Calculated properties

compound, symmetry, theory, remark, net magnetic moment [μB per formula unit]
CuMg₂O₅Ta, "P31m, no. 157", r²SCAN, -, 0.00
NdRbTe₄, "P4/nbm, no. 125", r²SCAN, 4f moments left out, 0.00
AgGaSSe, "I2₁2₁2₁, no. 24", HSE06, -, 0.00
CMn₂, "I4₁/amd, no. 141", r²SCAN, -, 0.00
KMoRb₂Se₄, "I4̄2m, no. 121", TM, another spin order may be lower, 1.00
Co₂Mn₃Pt₅, "P2/m, no. 10", PBE, another spin order may be lower, 16.54
Co₂MgTa, "P4/mmm, no. 123", HISS, other calculations of this phase find no net moment, 2.26
F₄Pd, "I4₁md, no. 109", r²SCAN, -, 0.00
AsGa₄P₃, "P4̄3m, no. 215", r²SCAN, -, 0.00
InLa₂Ni₂, "Cmmm, no. 65", r²SCAN, -, 0.00
CaNi₂Si₄Y₂, "Cmcm, no. 63", r²SCAN, -, 0.00
Ga₂MoNb₄Ti, "P4̄m2, no. 115", r²SCAN, the magnetic order is undecided, 0.00
Ge₃O₈Sr₂, "P1̄, no. 2", HSE06, -, 0.00
TeTm, "P6̄m2, no. 187", r²SCAN, 4f moments left out, 0.81
LiAl4, P-3m1, r²SCAN, -, 0.00
CoMnO₄Ti, "Cmcm, no. 63", PBE+U, another spin order may be lower, 2.00
GaPSi₂, "Pmm2, no. 25", r²SCAN, -, 0.00
CsTl4I5, Cmcm, r2SCAN+rVV10, -, 0.00
Hf2(CN2)N2, P-3m1, PBE, -, 0.00
O₄Se₂Th₃, "I4/mmm, no. 139", r2SCAN+rVV10, -, 0.00
MgO, Fm-3m, r2SCAN+rVV10, -, 0.00
Al₄Ba, "I4/mmm, no. 139", r²SCAN, -, 0.00
Hf4CN3, I4/mmm, r²SCAN, -, 0.00
F₂Mg, "P6₃/mmc, no. 194", PBE, -, 0.00
BaI₄Zn, "P2₁/c, no. 14", r²SCAN, -, 0.00
GeO₅SiZn, "P2/c, no. 13", r²SCAN, -, 0.00
FeCoB2, P21/m, PBEsol, other calculations of this phase find no net moment, 1.07
TaPtAl, P63/mmc, r²SCAN, -, 0.00
BaCeCo₂O₆, "P4/mmm, no. 123", rev-vdW-DF2, doubtful; another spin order may be lower, 1.72
B2O3, Fdd2, r²SCAN, -, 0.00
AgAsBa₄I₂, "P2/m, no. 10", r2SCAN+rVV10, -, 0.89
CdTi4(AsO4)6, P-1, r²SCAN, -, 0.00